Calculated properties

With HSE06, we obtain for CaY2Te3 (Immm) a calculated band-gap energy of 0.00 eV.
Calculations on KNaIrF₆ (P312, no. 149) with r2SCAN yield a m_e* in the ab plane of 23 m_0 and a m_e* along c of 22 m_0.
With r²SCAN+rVV10, we obtain for MgAu₂ (I4/mmm, no. 139) a V/N of 17.3 Å^3/atom.
With r2SCAN, we obtain for Lu2(CN2)3 (R32) an electron Fröhlich coupling constant of 3.71, an E_b (electron polaron) of 224 meV, a hole–LO-phonon Fröhlich coupling α_h of 2.77, a hole polaron stabilization energy of 164 meV, a polaron mass for holes of 2.1 m_0 and an effective longitudinal optical phonon frequency of 58 meV.
Calculations on Sc₂Ge₃ (Immm, no. 71) with r2SCAN (remark: metallic, and in good metals electrons carry most of the heat) yield a ratio of bulk modulus to shear modulus of 1.80, a compressional wave velocity of 5.32 km s⁻¹, a shear wave velocity of 3.00 km s⁻¹, a Debye velocity of 3.34 km s⁻¹, a θ_Debye of 374 K and an amorphous limit of the lattice thermal conductivity of 0.89 W/(m K).
With HSE06, we obtain for SrZn₂Y (Fm3̄m, no. 225) a min. optical phonon freq. at Γ (imag. as negative) of 81.36 cm-1.
With r²SCAN+rVV10, we obtain for Bi₄InS₇(010) surface (Cm, no. 8) (Bi₄InS₇-terminated, with Bi₄InS₇ beneath) a specific surface energy of 0.41 J m⁻².
With r2SCAN, we obtain for monoclinic SrBiO₃(101̄) surface (O-terminated, with O and O beneath, from the bulk band edges) a surface ionisation energy of 4.48 eV.
With r2SCAN, we obtain for Cu₂SnSe₂S (Cmc2₁, no. 36) a Cu 3d projected DOS at the Fermi level (states/eV per Cu atom) of 0.007, a Sn 5s projected DOS at the Fermi level (states/eV per Sn atom) of 0.00, a Sn 5p projected DOS at the Fermi level (states/eV per Sn atom) of 0.001, a Se 4p projected DOS at the Fermi level (states/eV per Se atom) of 0.007 and a S 3p projected DOS at the Fermi level (states/eV per S atom) of 0.004.
With r²SCAN+U, we obtain for FeIn3Ti2O10 (P21) a bulk elastic modulus of 195 GPa.
With HSEsol, we obtain for K₂S (potassium sulfide) (Fm3̄m, no. 225) a calculated band-gap energy of 3.30 eV.
Calculations on orthorhombic Mg₂SiO₄(010) on cubic BAs(110) with r²SCAN+rVV10 yield a work of interfacial separation of 1.36 J m⁻², a shortest distance across the interface of 1.45 Å and a dipole-induced potential shift at the interface of -1.64 eV.
Calculations on a substitutional C impurity at the O site in non-crystalline Zr₃₃.₃₃O₆₆.₆₇ (at.%) with HSE06 (remark: this method failed its lab check; a learned potential made the glass) yield a standard deviation of the (+2/+1) charge transition level above the VBM across sites of 0.28 eV, a standard deviation of the (+1/0) charge transition level above the VBM across sites of 0.37 eV, a standard deviation of the (-1/-2) charge transition level above the VBM across sites of 0.27 eV, a standard deviation of the (+2/0) charge transition level above the VBM across sites of 0.29 eV, a standard deviation of the (0/-2) charge transition level above the VBM across sites of 0.22 eV and a standard deviation of the (+1/-2) charge transition level above the VBM across sites of 0.16 eV.
Calculations on LaAgZn (Imm2, no. 44) with r2SCAN yield a lightness (L*) of 84, an a* value of -1, a CIELAB b* of 10 and a CIELAB chroma of 10.
Calculations on Hf₃Zr (Pm3̄m, no. 221) with r2SCAN yield a min. optical phonon freq. at Γ (imag. as negative) of 90.75 cm-1, an e-ph coupling constant of 1.036 and an electron mean free path at 300 K of 2.283 nm.
With r2SCAN, we obtain for YTi₂Ga₂ (I4/mmm, no. 139) a lightness (L*) of 73, an a* value of -1, a CIELAB b* of 0.00 and a CIELAB chroma of 1.
Calculations on InTe₂Se (P2₁/m, no. 11) with r²SCAN+rVV10 yield an In 5s orbital occupancy per atom of 1.2, a DOS-weighted average of E − E_F over occupied In 5s states of -5.94 eV, an In 5p orbital occupancy per atom of 1.6, a Te 5s orbital occupancy per atom of 1.9, a DOS-weighted average of E − E_F over occupied Te 5s states of -11.46 eV and a Te 5p orbital occupancy per atom of 4.0.
Calculations on AgZnAl (P3m1, no. 156) with r2SCAN yield a stiffness matrix element C11 of 144 GPa, a stiffness matrix element C12 of 73.8 GPa, a stiffness matrix element C13 of 68.6 GPa, a stiffness matrix element C33 of 183 GPa, a stiffness matrix element C44 of 30.8 GPa and a stiffness matrix element C14 of -10.9 GPa.
Calculations on NaCu₂UCl₈ (P1̄, no. 2) with r²SCAN+U yield a m_e* of 20.00 m_0.
Calculations on La2AgAuSi2 (P-6m2) with r2SCAN yield an Au 5d orbital occupancy per atom of 9.5, a DOS-weighted average of E − E_F over occupied Au 5d states of -5.44 eV, a Si 3p orbital occupancy per atom of 3.3 and a DOS-weighted average of E − E_F over occupied Si 3p states of -2.28 eV.
With r²SCAN+rVV10, we obtain for C₁₃H₉CoNO₅ (C2/c, no. 15) a stiffness matrix element C44 of 6.5 GPa, a stiffness matrix element C55 of 20.7 GPa, a stiffness matrix element C66 of 7.7 GPa, a stiffness matrix element C15 of 32.6 GPa, a stiffness matrix element C25 of 10.1 GPa and a stiffness matrix element C35 of 9.9 GPa.
Experimentally, KF (Fm-3m) has a zone-centre LO phonon of 330 cm⁻¹. With r²SCAN+rVV10, we obtain for KF (Fm-3m) a highest Γ phonon frequency (with NAC) of 333 cm-1 and a zone-centre longitudinal optic mode frequency of 333 cm-1.
With r²SCAN+rVV10, we obtain for Na2PaSnSe4 (P2/m) an EFG tensor eigenvalue V_zz for Sn of 1.73 ×10²¹ V/m² and a (V_xx − V_yy)/V_zz at the Sn site of 0.28.
Calculations on CoIr₅Ga₄ (P4/mmm, no. 123) with r²SCAN+SOC yield a spin part of the magnetisation of 0.26 T.